DFT results

Compound, Space group, Theory, Result
NbKO2F2, No. 11, r2SCAN meta-GGA, unit cell volume (Z = 2) 187.8 Å³
ordered AgAl0.5Ga0.5Te2, No. 82, DFT (PBEsol), unit cell volume (16 atoms) 477.9 Å³
RbNbB2O6, Pmn21, r2SCAN meta-GGA, unit-cell volume (Z = 2) 281.2 Å³
InTlSiF6, No. 42, r²SCAN+rVV10, unit-cell volume 570.2 Å³; number of atoms in the cell 36
Ti3S4Se2, No. 156, rVV10, volume of the unit cell (Z = 1) 185.1 Å³
ordered Mg0.5Cd0.25Zn0.25O, No. 31, r2SCAN meta-GGA, unit-cell volume (16 atoms) 204.8 Å³; volume per atom 12.80 Å³
Zn3HfAg2, No. 123, DFT-LDA, cell volume 90.53 Å³; number of formula units Z 1
Al4CuPt2, No. 139, r2SCAN meta-GGA, unit cell volume 208.8 Å³; number of atoms in the cell 14
Cd2SSe, P-6m2, r2SCAN meta-GGA, unit cell volume 87.97 Å³; number of atoms in the cell 4
NiCeAsH2, No. 194, r2SCAN meta-GGA, unit cell volume 125.8 Å³; number of formula units Z 2
SnNi2Hf2, No. 136, DFT (PBEsol), cell volume 326.6 Å³; number of atoms in the cell 20
ZrNa2S3, No. 12, B3LYP, unit cell volume (Z = 4) 523.9 Å³; volume per atom 21.83 Å³
Mo2NbHfN4, No. 156, DFT-LDA, cell volume V (Z = 1) 81.80 Å³
LaAuZnAs2, P3m1, PET-OMat-S (machine-learned potential), cell volume V 116.2 Å³; number of atoms in the cell 5
Sn2SrSbAs, No. 12, HSE06 hybrid DFT, unit cell volume 606.6 Å³; number of formula units Z 4
TiSi2O6, No. 5, r2SCAN meta-GGA, cell volume V (Z = 2) 257.1 Å³; volume per atom 14.28 Å³
YCa2H7, No. 44, r²SCANh, unit cell volume 222.2 Å³; number of atoms in the cell 20; volume per atom 11.11 Å³
SnGa7, No. 225, r2SCAN meta-GGA, cell volume V (32 atoms) 618.6 Å³
Al2ZnPd5, No. 65, DFT (PBEsol), conventional cell volume 224.9 Å³; number of formula units Z 2
Sr2ZrTiO6, I4/m, SevenNet-0+D3(BJ) (machine-learned potential), unit-cell volume 260.8 Å³; number of formula units Z 2
LuInAl2, P4/mmm, DFT (PBE), unit-cell volume (Z = 1) 81.28 Å³
Al4AgSc5, No. 123, r2SCAN meta-GGA, unit cell volume 193.8 Å³; number of atoms in the cell 10
In2AuAgS4, No. 121, r²SCAN+rVV10, unit cell volume 383.7 Å³; number of formula units Z 2; volume per atom 23.98 Å³
barium hydride, No. 129, r2SCAN meta-GGA, unit-cell volume 112.7 Å³; number of formula units Z 2